First-principles data

HSE06 with spin–orbit coupling run on In0.8125Al0.1875As0.8125Sb0.1875–InAlAs (93.75% In) heterointerface, coherently strained to (001)-oriented GaSb finished: electron barrier from the first layer into the second = -0.189 eV, hole barrier from the first layer into the second = 0.096 eV, theoretical first layer's gap = 0.451 eV, theoretical second layer's gap = 0.359 eV
HSE06 with spin–orbit coupling run on ZnSSe (87.5% Se)–Zn0.4375Cd0.5625S0.6875Se0.3125 heterointerface, coherently strained to (001)-oriented GaAs finished: electron barrier from the first layer into the second = -0.502 eV, hole barrier from the first layer into the second = 0.290 eV, theoretical first layer's gap = 2.362 eV, theoretical second layer's gap = 2.150 eV